DFT results

Calculations on triclinic CuWO4 in P-1 with GGA-PBEsol (remark: in its own antiferromagnetic order) yield a total magnetic moment per formula unit of 0.00 μB.

With GGA-PBEsol, we obtain for AsNiO3 in R-3c, #167 (remark: not the ground state) a total moment μ_tot of 1.17 μB per formula unit.

With r2SCAN+U, we obtain for Cl7Fe2Fr in P2/c, #13 a total spin moment per formula unit of 0.00 μB.

With r²SCAN, we obtain for spinel MgV2O4 in Fd-3m (remark: the magnetic order is undecided) a total magnetic moment per formula unit of 0.00 μB.

Calculations on Mg2O3Zn in I4/mmm, #139 with HSE yield a net magnetic moment of 0.00 μB per formula unit.

Calculations on F5K2Mn in P4/mmm, #123 with r2SCAN+U+rVV10 yield a magnetic moment per formula unit of 0.00 μB.

With r²SCAN, we obtain for Ag3Cs2FeO4 in Ibam, #72 a total spin moment per formula unit of 0.00 μB.

With PW91, we obtain for MnS in R-3m, #166 a magnetic moment of 0.00 μB/formula unit.

With r2SCAN+U, we obtain for Cl9RbW3 in P-3, #147 a magnetic moment of 0.00 μB per formula unit.

With GGA-PBE, we obtain for BW3 in Pnma, #62 a magnetic moment of 0.00 μB/formula unit.

Calculations on B3H2N3 in P2_1/m, #11 with r2SCAN+rVV10 yield a total magnetic moment of 0.00 μB/formula unit.

Calculations on BO4V in I-4, #82 with r2SCAN+U+rVV10 yield a total moment μ_tot of 0.00 μB per formula unit.

Calculations on Sr2GeN2 in Cmce with r²SCAN yield a total spin moment per formula unit of 0.00 μB.

With r²SCAN, we obtain for Br8CrLi5 in Cmmm, #65 (remark: the magnetic order is undecided) a total magnetic moment of 3.00 μB/formula unit.

With r2SCAN+U+rVV10, we obtain for O4TiV in C2/m, #12 (remark: the magnetic order is undecided) a total moment μ_tot of 1.00 μB per formula unit.

With r²SCAN, we obtain for AlCu6F42GdSb6 in P-1, #2 (remark: the magnetic order is undecided) a magnetic moment per formula unit of 0.00 μB.

Calculations on MgNb2RuSe6 in P-1, #2 with r2SCAN+rVV10 yield a total spin moment per formula unit of 0.00 μB.

Calculations on AgCuF6 in P312, #149 with r²SCAN yield a net magnetic moment of 0.00 μB/formula unit.

Calculations on BiO5Sc2 in P1, #1 with r2SCAN+rVV10 yield a magnetic moment of 0.00 μB/formula unit.

Calculations on AlN4Y3 in Cmcm, #63 with r²SCAN yield a total magnetic moment of 0.00 μB/formula unit.

With r2SCAN+U, we obtain for CrCsF7Mn in C2, #5 (remark: the magnetic order is undecided) a net magnetic moment of 4.0 μB per formula unit.

Calculations on PaPu2Se6Tl3 in C2/m, #12 with r2SCAN+rVV10 yield a net moment per formula unit of 12.0 μB.

With r²SCAN, we obtain for Cu2Ga2Se3Te in C2, #5 a magnetic moment per formula unit of 0.00 μB.

Calculations on BFeO4Pb in Pnma, #62 with vdW-DF-cx (remark: in its own antiferromagnetic order) yield a total spin moment of 0.00 μB per formula unit.